Simulation summary

- LaYCu₂O₂Se₂ (space group P4mm), free holes: r2SCAN + SOC (S²σ/τ)_max at room temperature 8.9 ×10¹⁰ W/(m K² s), (S²σ/τ)_max at T = 600 K 23 ×10¹⁰ W/(m K² s), (S²σ/τ)_max at T = 900 K 34 ×10¹⁰ W/(m K² s)